Calculated properties

monoclinic Na₆C₄N₄ (C2/m, #12) / r2SCAN meta-GGA / density: 2.12 g/cm³ / cohesive energy: 4.38 eV/atom
orthorhombic CoScB₂ (Pnma, #62) / r2SCAN meta-GGA / density: 5.20 g/cm³ / energy above competing phases: 28 meV/atom / cohesive energy: 5.95 eV/atom / states at Fermi level: 0.21 per eV per atom
tetragonal BeYBO₄ (I4̄, #82) / r2SCAN meta-GGA / density: 4.29 g/cm³ / energy above competing phases: 122 meV/atom / cohesive energy: 6.78 eV/atom
PdSbAs (P213) / r2SCAN meta-GGA / density: 8.13 g/cm³ / energy above competing phases: 11 meV/atom / cohesive energy: 3.51 eV/atom / states at Fermi level: 0.25 per eV per atom